PET-MAD-S 1.6 (machine-learned potential) predicts that lithium metatitanate (Li2TiO3) (Imm2, orthorhombic) has a cell volume (12 atoms) of 102.9 Å³ and a volume per atom of 8.578 Å³.
MACE-MPA-0 (machine-learned potential) predicts that Al8C3Si3 (Cm, monoclinic) has a volume of the conventional unit cell (Z = 2) of 419.4 Å³.